First-principles data

rock-salt TiC (space group Fm-3m) / MS2 / unit cell volume 80.99 Å³ / number of atoms in the cell 8 / volume per atom 10.12 Å³